thorium oxysulfide in P4/nmm was studied in LAK, where its volume of the unit cell (6 atoms) equals 110.5 Å³.

BaRh2Zn in R-3m was studied in r²SCAN, where its volume of the unit cell (hexagonal axes) equals 282.2 Å³ and its number of formula units Z equals 3.

Within r²SCAN+rVV10, C$_{15}$H$_{14}$N$_{2}$OS in P$\bar{1}$ is found to have a volume of the unit cell of 647.5 Å³ and a number of atoms in the cell of 66.

Within r²SCAN+rVV10, Rh(BF4)F2 in P-1 is found to have a volume of the unit cell (16 atoms) of 177.1 Å³.

Within r²SCAN, B2 nitinol in Pm$\bar{3}$m is found to have a volume of the unit cell of 26.68 Å³, a number of atoms in the cell of 2 and a volume per atom of 13.34 Å³.

Ca$_{2}$BiTaO$_{6}$ in Pmm2 was studied in rev-vdW-DF2, where its volume of the unit cell equals 164.9 Å³, its number of atoms in the cell equals 10 and its volume per atom equals 16.49 Å³.

Within r²SCAN, CaMg$_{4}$Zn in P6$_{3}$/mmc is found to have a volume of the unit cell (Z = 6) of 844.2 Å³ and a volume per atom of 23.45 Å³.

RbLaHf$_{2}$S$_{6}$ in P4/mmm was studied in SevenNet-l3i5 (machine-learned potential), where its volume of the unit cell (10 atoms) equals 244.5 Å³ and its volume per atom equals 24.45 Å³.